Simulation summary

crystal & symmetry & functional & result & expt. \\
\hline
FeGdPoO$_{6}$ & P$\bar{3}$1c & r²SCAN+U & magnetization 1.16 T & - \\
Ni$_{2}$MgO$_{4}$ & I4$_{1}$/a & r²SCAN+U & magnetization 0.34 T & - \\
AgFr$_{2}$F$_{4}$ & Cmce & r2SCAN & magnetization 0.075 T & - \\
GaMn$_{3}$ & I4/mmm & r2SCAN & magnetization 0.69 T; absolute value of the spin polarization at E$_{F}$ 2 % & saturation magnetisation = 0.23 T (D0_22, 298 K) \\
Ir$_{2}$FeMn & P4/mmm & r2SCAN & magnetization 0.14 T; spin polarization of the density of states at the Fermi level -37 % & - \\
Ni$_{4}$CoMn & Pmmm & r2SCAN & magnetization 1.43 T; spin polarization of the density of states at the Fermi level -64 % & - \\
NiCo$_{3}$ & Cmmm & r2SCAN & magnetization 1.70 T; spin polarization of the density of states at the Fermi level -70 % & - \\
Tl$_{2}$Fe(SO$_{4}$)$_{2}$·6H$_{2}$O & P2$_{1}$/c & r²SCAN+U & magnetization 0.14 T & - \\
PtMn$_{2}$Ti & P4/mmm & r2SCAN & magnetization 1.15 T; spin polarization of the density of states at the Fermi level -85 % & - \\
Pa$_{3}$LiK$_{2}$S$_{8}$ & Cm & r²SCAN+rVV10 & magnetization 0.057 T; spin polarization of the density of states at the Fermi level 100 % & - \\
VCr$_{2}$O$_{5}$ & I4$_{1}$/amd & r²SCAN+U & magnetization 0.86 T & - \\
HgPuV2O8 & C2/m & r2SCAN & magnetization 0.23 T & - \\